* Mg2AlTaO6 (space group Fm-3m): PBE unit-cell volume 444.7 Å³, number of atoms in the cell 40, volume per atom 11.12 Å³
* NbW₄PtAl₂ (space group Pm): PBEsol conventional cell volume 123.9 Å³, number of formula units Z 1
* Sr₂Mo₃WS₁₂ (space group C2): r2SCAN cell volume V 854.5 Å³, number of formula units Z 2, volume per atom 23.74 Å³
* In₃GaAl₂As₆ (space group P3m1): MACE-MPA-0 (machine-learned potential) unit cell volume 317.6 Å³, number of formula units Z 1, volume per atom 26.47 Å³
* scandium bromide (space group Pm3̄m): PBEsol cell volume V (4 atoms) 142.8 Å³
* Sc₁₇SnSe₁₈S₁₈ (space group P1): r2SCAN conventional cell volume (Z = 2) 2345 Å³
* Mg₃Si₉B₃₆C (space group R3m): r2SCAN unit cell volume (hexagonal axes, 147 atoms) 1442 Å³
* MnPb₄ (space group Im3̄m): r2SCAN conventional cell volume 299.4 Å³, number of formula units Z 2
* CsKBe₂Br₆ (space group Cm): mBEEF volume of the unit cell 675.5 Å³, number of formula units Z 2
* BaCuZnGe₂ (space group I4̄m2): HSE06 cell volume 209.6 Å³, number of atoms in the cell 10, volume per atom 20.96 Å³
* MgZn5S3Te3 (space group P3m1): PBEsol conventional cell volume 288.7 Å³, number of atoms in the cell 12, volume per atom 24.06 Å³
* Ca₂₄Ti₃GeO₃₂ (space group Pm3̄m): r2SCANh unit cell volume (60 atoms) 830.4 Å³
* tungsten (space group Fm3̄m): PBE cell volume 65.80 Å³, number of atoms in the cell 4
* GaAl₄N₂P₃ (space group I4̄m2): LC-ωPBE unit cell volume (20 atoms) 307.8 Å³
* tetragonal copper chromite (space group I4₁/amd): r2SCAN+U unit cell volume 285.3 Å³, number of formula units Z 4
* MgGa₃ (space group Pm3̄m): LDA unit cell volume 68.41 Å³, number of formula units Z 1
* Ga₃PAsSb (space group Cm): r2SCAN+SOC volume of the conventional unit cell 572.5 Å³, number of formula units Z 4, volume per atom 23.85 Å³
* potassium diiodoaurate (space group P6₃/mmc): r2SCAN unit cell volume 438.7 Å³, number of formula units Z 2, volume per atom 54.84 Å³
* trigonal lithium niobate: PBEsol volume of the unit cell (hexagonal axes, Z = 6) 317.7 Å³
* Na2Li2TaNb3Te8 (space group Cm): PET-MAD-S 1.6 (machine-learned potential) unit-cell volume 773.6 Å³, number of atoms in the cell 32
* NaZnP (space group Pnma): HSE06 cell volume V (Z = 4) 213.5 Å³
* B2 RuAl (space group Pm-3m): r2SCAN volume of the unit cell (2 atoms) 26.50 Å³
* AlIn₃O₆ (space group R3): PBEsol conventional cell volume (hexagonal axes) 347.0 Å³, number of formula units Z 3
* BaCd₂CuO₄ (space group Amm2): PBEsol volume of the conventional unit cell (16 atoms) 267.9 Å³